DFT results

We ran DFT-r2SCAN on ScTaO4 (space group P2_1) and found that its cell volume V is 130.4 Å³ and its number of atoms in the cell is 12.

We ran PET-OMAD-S (machine-learned potential) on SiGe (space group R-3m) and found that its cell volume V (hexagonal axes) is 255.2 Å³ and its number of atoms in the cell is 12.

When SnGe2C5 (space group R3m) is calculated with SevenNet-l3i5 (machine-learned potential), the cell volume V (hexagonal axes) is 287.2 Å³, the number of formula units Z is 3 and the volume per atom is 11.97 Å³.

We ran DFT-r2SCAN on InAlO2 (space group R-3m) and found that its cell volume V (hexagonal axes, 12 atoms) is 140.5 Å³ and its volume per atom is 11.71 Å³.

We ran DFT-PBEsol on Cu4ICl3 (space group P-43m) and found that its cell volume V is 161.9 Å³ and its number of formula units Z is 1.

We ran DFT-r2SCAN on LaB2 (space group I4/mmm) and found that its cell volume V (6 atoms) is 116.1 Å³ and its volume per atom is 19.35 Å³.

When R-phase TiNi (space group P-3) is calculated with DFT-r2SCAN, the cell volume V (18 atoms) is 239.9 Å³.

When La2V5Sb3 (space group Amm2) is calculated with r²SCAN+rVV10, the cell volume V is 916.0 Å³, the number of atoms in the cell is 40 and the volume per atom is 22.90 Å³.

We ran DFT-r2SCAN on Sc2Pt5Zn (space group Pbam) and found that its cell volume V is 250.2 Å³, its number of formula units Z is 2 and its volume per atom is 15.64 Å³.

We ran PET-MAD-S 1.6 (machine-learned potential) on CGe2Pb5 (space group I-42m) and found that its cell volume V (Z = 2) is 482.7 Å³ and its volume per atom is 30.17 Å³.

When Li5Cr3(PO4)4 (space group P1) is calculated with r²SCAN+U, the cell volume V is 297.4 Å³ and the number of atoms in the cell is 28.

When CsErO2 (space group P63/mmc) is calculated with DFT-r2SCAN, the cell volume V (Z = 2) is 143.8 Å³.